DFT results

| compound | symmetry | system | functional | remark | result |
|---|---|---|---|---|---|
| Mg4HfIn5 | P4/mmm | - | DFT (r2SCAN) | - | mean Mg Bader volume 8.1 Å3; mean Hf Bader volume 19.3 Å3; mean In Bader volume 34.2 Å3 |
| Rb2YGaCl6 | #148 | - | r²SCAN+rVV10 | - | mean Rb Bader volume 30.3 Å3; mean Y Bader volume 13.7 Å3; mean Ga Bader volume 22.6 Å3; mean Cl Bader volume 35.3 Å3 |
| ordered In0.25Al0.25Ga0.5P | #25 | - | DFT (LDA) | - | V/N 21 Å³ per atom |
| Se2F | #1 | - | r²SCAN+rVV10 | - | n-type DOS effective mass 2.3 mₑ; NC (300 K) 8.7e+19 per cm³; energy separation to the next conduction band 0.40 eV; effective hole mass 0.36 mₑ; valence-band density-of-states effective mass 0.87 mₑ; effective density of states for holes at T = 300 K 2e+19 per cm³ |
| LiCaGe2 | Pnma | - | DFT (r2SCAN) | - | interband contribution to ε2 at 3 eV 14; interband contribution to ε2 at 5 eV 8.6 |
| Ru2O5 | C2/c | - | DFT (r2SCAN) | - | 1/α at 30.4 nm (TDDFT) 13.3 nm; 1/α at 58.4 nm (TDDFT) 5.9 nm; R(30.4 nm) from TDDFT 1.48 %; R(58.4 nm) from TDDFT 12.5 % |
| TaB2(0001)/Fe3Si(111) interface | - | - | r²SCAN+rVV10 | - | work of separation (WoS) 4.92 J/m²; shortest nearest-neighbour distance across the interface 2.45 angstrom; contact potential across the interface 0.07 eV |
| Ba5P8 | #12 | - | r²SCAN+rVV10 shifted to the HSE06 gap | - | refractive index nc at 589 nm 3.51; refractive index along the b axis at 589 nm 3.35; index of refraction for 589 nm light polarized perpendicular to the bc-plane 3.50 |
| InSbSe3 | Cmc21 | - | r²SCAN and r²SCAN+rVV10 | - | high-frequency relative permittivity 11.8; ionic contribution to the dielectric constant 15.9; real part of the refractive index 3.44; double refraction 0.674; sub-bandgap reflectance 0.302; αe 25.0 Å³ per formula unit |
| MnPdCuAu | #119 | - | r²SCAN with spin–orbit coupling | - | Cu orbital moment for magnetization along the c axis 0.007 μB; orbital magnetic moment of copper with spins along the a axis 0.011 μB |
| La4CoTe2 | #139 | (100) slab, t_film = 7.3 Å | DFT (r2SCAN) | - | average DOS within approximately ±0.2 eV of the Fermi level 0.926 states/eV per atom |
| Ba2MgZrSe5 | #36 | - | hybrid DFT (HSE06) | - | computed energy gap 1.5 eV |
| Ac2Zr2O7 | Fd-3m | - | DFT (r2SCAN) | - | average Ac vibrational frequency ωav 101 cm⁻¹; average Zr vibrational frequency ωav 214 cm⁻¹; average O vibrational frequency ωav 381 cm⁻¹ |
| Ni2ScSbO6 | #146 | at T = 300 K | r²SCAN+U | - | 50% thermal conductivity accumulation frequency 75 cm⁻¹; 90% thermal conductivity accumulation frequency 152 cm⁻¹ |
| Cs2Sb3O8 | #12 | - | DFT (r2SCAN) | - | density of states at the Fermi energy including spin-orbit interaction 0.13 per eV per atom |
| K6MgBr8 | #225 | - | r²SCAN+rVV10 | - | energy above the hull (EAH) 21 meV atom⁻¹; cohesive energy Ec 3.19 eV/atom; mass per unit volume 2.77 g/cm3 |
| SrSnO3 | #127 | - | DFT (r2SCAN) | - | basal-plane hole effective mass 2.7 mₑ; c-axis hole effective mass 0.99 mₑ |
| LuSi on CdSe(0001) | - | - | DFT (r2SCAN) | - | interface energy per unit area -1.08 J/m² |
| Y3Ir2Si2 | Pbcm | - | DFT (r2SCAN) | - | 4d-projected local density of states at the Fermi level per eV per yttrium atom 0.57; 5d-projected local density of states at the Fermi level per eV per iridium atom 0.25; 3p-projected local density of states at the Fermi level per eV per silicon atom 0.24 |
| Na3CeSm2S6 | #12 | - | DFT (r2SCAN) | 4f levels left out | energy above the hull (EAH) 1 meV atom⁻¹; mass per unit volume 4.03 g/cm3; total magnetization excluding the 4f moments of samarium 1 μB per formula unit |
| NdYbS3 | #63 | at T = 600 K | DFT (r2SCAN) | - | median speed of heat-carrying phonons along the highest-κ direction 1.7 km s⁻¹; median lifetime of heat-carrying phonons along the direction of highest thermal conductivity 3.5 ps |
| BiCu2O3 | #14 | - | DFT (r2SCAN) | - | net spin moment 0.2 μB/atom |
| SnGe3 | P-4m2 | - | DFT-PBEsol | metallic, and in good metals electrons carry most of the heat; the lattice part leaves out scattering by electrons, so may be too high | lowest zone-centre optic mode frequency (negative when imaginary) 57.07 cm⁻¹; Tr(κL)/3 at 300 K 23.83 W/mK; lattice thermal conductivity perpendicular to the c axis at 300 K 23.82 W/mK; phonon thermal conductivity along the c-axis at 300 K 23.85 W/mK; mean κ_lat of the monoisotopic crystal at T = 300 K 25.77 W/mK |
| C16H16O3 | #2 | - | r²SCAN+rVV10 | - | bulk modulus K 11 GPa |